| crystal | symmetry | method | result |
|---|---|---|---|
| CdHgSe2 | R3m, #160 | HISS+SOC | unit cell volume (hexagonal axes) 683.6 Å³; number of formula units Z 6 |
| Al2CoFe4 | R-3m, #166 | DFT-PBEsol | volume of the unit cell (hexagonal axes) 235.2 Å³; number of formula units Z 3 |